First-principles data

r2SCAN with HSE06 band edges gives a Cl-for-O substitution (Cl_O) in MgTe2O5 [Pbcn] (8d site (0.19, 0.21, 0.18), growth conditions most favorable to the defect) a formation energy in the +1 charge state with the Fermi level at the valence band maximum of 0.30 eV, a formation energy in the 0 charge state with the Fermi level at the valence band maximum of 2.60 eV and a formation energy in the -1 charge state with the Fermi level at the valence band maximum of 4.36 eV.

r2SCAN with HSE06 band edges predicts that a Cl-for-O substitution (Cl_O) in corundum-type Ga2O3 (in the growth regime where the defect forms most readily) (remark: further charges may be stable) has a formation energy in the 0 charge state with the Fermi level at the valence band maximum of 4.03 eV.

r2SCAN+rVV10 with HSE06 band edges gives P on Ga's site in In7GaP8 [F-43m] (in the growth that favours it most) (remark: further charges may be stable) a formation energy in the +2 charge state with the Fermi level at the valence band maximum of 0.25 eV, a formation energy in the +1 charge state with the Fermi level at the valence band maximum of 0.88 eV and a formation energy in the 0 charge state with the Fermi level at the valence band maximum of 1.73 eV.

r2SCAN+rVV10 with HSE06 band edges gives Mg on Sb's site in Sb2Se3 [C2/m] (site 4i at 0.3 0 0.86, in the growth that favours it most) a formation energy in the +1 charge state with the Fermi level at the valence band maximum of 0.81 eV, a formation energy in the 0 charge state with the Fermi level at the valence band maximum of 0.17 eV and a formation energy in the -1 charge state with the Fermi level at the valence band maximum of 0.17 eV.

r2SCAN with HSE06 band edges gives Mg on Cu's site in Cu3PSe2S2 [Pmn21] (site 2a at 0 0.17 0, in the growth that favours it most) a formation energy in the +1 charge state with the Fermi level at the valence band maximum of 0.39 eV.

r2SCAN with HSE06 band edges gives H at an interstitial site (H_i) in SrSnO3 [Cmcm] (in the growth regime where the defect forms most readily) a formation energy in the +1 charge state with the Fermi level at the valence band maximum of -2.25 eV and a formation energy in the 0 charge state with the Fermi level at the valence band maximum of 1.85 eV.

r2SCAN+rVV10 with HSE06 band edges gives Ca on the Sr site (Ca_Sr) in SrCa2Se3 [P-3m1] (in the growth regime where the defect forms most readily) a formation energy in the 0 charge state with the Fermi level at the valence band maximum of 0.01 eV.

r2SCAN with HSE06 band edges predicts that the Zr self-interstitial (Zr_i) in Zr3TiO8 [I-42m] (in the growth regime where the defect forms most readily) (remark: further charges may be stable) has a formation energy in the +4 charge state with the Fermi level at the valence band maximum of -10.68 eV and a formation energy in the +3 charge state with the Fermi level at the valence band maximum of -6.91 eV.

r2SCAN with HSE06 band edges predicts that Mg on the Ag site (Mg_Ag) in Ag2MgGeO4 [I-4] (2a site (0, 0, 0), in equilibrium with the host's decomposition products) (remark: further charges may be stable) has a formation energy in the 0 charge state with the Fermi level at the valence band maximum of 1.39 eV.

r2SCAN+rVV10 with HSE06 band edges predicts that Nb on W's site in WOBr4 [I4] (in equilibrium with the phases into which the crystal would decompose) (remark: further charges may be stable) has a formation energy in the -1 charge state with the Fermi level at the valence band maximum of 2.12 eV.

r2SCAN with HSE06 band edges gives a C-for-O substitution (C_O) in Tb3ONSe2 [C2/m] (in the growth regime where the defect forms most readily) (remark: further charges may be stable) a formation energy in the -2 charge state with the Fermi level at the valence band maximum of 6.96 eV.

r2SCAN+rVV10 with HSE06 band edges predicts that Cu on the Ga site (Cu_Ga) in Cu2GaAlTe4 [I-4] (in the growth regime where the defect forms most readily) (remark: further charges may be stable) has a formation energy in the -2 charge state with the Fermi level at the valence band maximum of 1.61 eV.

r2SCAN+rVV10 with HSE06 band edges gives silver-site erbium in Ag₃SbSe₂S₂ [C2] (Wyck. 2a, frac. coords. 0 0 0, most defect-favoring growth limit) (remark: further charges may be stable) a formation energy in the +2 charge state with the Fermi level at the valence band maximum of 0.99 eV, a formation energy in the +1 charge state with the Fermi level at the valence band maximum of 1.69 eV and a formation energy in the 0 charge state with the Fermi level at the valence band maximum of 2.19 eV.

r2SCAN with HSE06 band edges gives the Al vacancy (V_Al) in Ba3Al4O9 [P-1] (2i site at (0.41, 0.18, 0.81), under the growth conditions most favorable for the defect) (remark: further charges may be stable) a formation energy in the +2 charge state with the Fermi level at the valence band maximum of 3.62 eV, a formation energy in the +1 charge state with the Fermi level at the valence band maximum of 4.27 eV, a formation energy in the 0 charge state with the Fermi level at the valence band maximum of 5.37 eV, a formation energy in the -1 charge state with the Fermi level at the valence band maximum of 6.83 eV, a formation energy in the -2 charge state with the Fermi level at the valence band maximum of 9.23 eV and a formation energy in the -3 charge state with the Fermi level at the valence band maximum of 11.68 eV.

r2SCAN with HSE06 band edges predicts that the O self-interstitial (O_i) in ferroelectric LiNbO3 (in the growth regime where the defect forms most readily) (remark: further charges may be stable) has a formation energy in the +2 charge state with the Fermi level at the valence band maximum of -0.42 eV, a formation energy in the +1 charge state with the Fermi level at the valence band maximum of 1.10 eV, a formation energy in the 0 charge state with the Fermi level at the valence band maximum of 2.85 eV, a formation energy in the -1 charge state with the Fermi level at the valence band maximum of 5.97 eV and a formation energy in the -2 charge state with the Fermi level at the valence band maximum of 8.41 eV.

r2SCAN+rVV10 with HSE06 band edges gives the Hf self-interstitial (Hf_i) in CdI2-type HfSe2 (in the growth regime where the defect forms most readily) a formation energy in the +4 charge state with the Fermi level at the valence band maximum of -2.88 eV and a formation energy in the +3 charge state with the Fermi level at the valence band maximum of -2.19 eV.

r2SCAN+rVV10 with HSE06 band edges predicts that the Al self-interstitial (Al_i) in CuAu-ordered InAlAs2 (in the growth regime where the defect forms most readily) (remark: further charges may be stable) has a formation energy in the +3 charge state with the Fermi level at the valence band maximum of 0.78 eV, a formation energy in the +2 charge state with the Fermi level at the valence band maximum of 1.47 eV, a formation energy in the +1 charge state with the Fermi level at the valence band maximum of 2.60 eV and a formation energy in the 0 charge state with the Fermi level at the valence band maximum of 4.12 eV.

r2SCAN+rVV10 with HSE06 band edges gives a Cl-for-Se substitution (Cl_Se) in Na3SiSe4 [P21/c] (4e position (0.34, 0.23, 0.44), grown under conditions most conducive to this defect) (remark: further charges may be stable) a formation energy in the +1 charge state with the Fermi level at the valence band maximum of 0.13 eV.

r2SCAN+rVV10 with HSE06 band edges gives Gd on Cs's site in Cs3Al2Sb3 [P21/m] (site 2e at 0.96 0.25 0.6, in the growth that favours it most) a formation energy in the +1 charge state with the Fermi level at the valence band maximum of 1.02 eV and a formation energy in the 0 charge state with the Fermi level at the valence band maximum of 1.81 eV.

r2SCAN with HSE06 band edges gives Sn on W's site in Cu6SnWSe8 [F-43m] (in the growth that favours it most) (remark: further charges may be stable) a formation energy in the -2 charge state with the Fermi level at the valence band maximum of 3.77 eV.

r2SCAN+rVV10 with HSE06 band edges gives Nd on Hg's site in HgCdTe2 [P3m1] (in the growth that favours it most) a formation energy in the +1 charge state with the Fermi level at the valence band maximum of 0.81 eV and a formation energy in the 0 charge state with the Fermi level at the valence band maximum of 1.42 eV.

r2SCAN with HSE06 band edges gives the Ca vacancy (V_Ca) in CaSiO3-walstromite (2i site at (0.41, 0.77, 0.35), under the growth conditions most favorable for the defect) a formation energy in the 0 charge state with the Fermi level at the valence band maximum of 4.70 eV, a formation energy in the -1 charge state with the Fermi level at the valence band maximum of 5.07 eV and a formation energy in the -2 charge state with the Fermi level at the valence band maximum of 7.46 eV.

r2SCAN with HSE06 band edges predicts that Ag on the Bi site (Ag_Bi) in AgBiCr2O8 [I-4] (in equilibrium with the host's decomposition products) (remark: further charges may be stable; By its imaginary polar vibration the perfect crystal would distort at 0 K, and these numbers are for the undistorted form) has a formation energy in the 0 charge state with the Fermi level at the valence band maximum of 2.76 eV and a formation energy in the -2 charge state with the Fermi level at the valence band maximum of 3.70 eV.

r2SCAN with HSE06 band edges gives Si on the Al site (Si_Al) in LiAlSi2O6 [C2/c] (in the growth regime where the defect forms most readily) a formation energy in the +1 charge state with the Fermi level at the valence band maximum of -3.12 eV, a formation energy in the 0 charge state with the Fermi level at the valence band maximum of 3.30 eV and a formation energy in the -1 charge state with the Fermi level at the valence band maximum of 9.22 eV.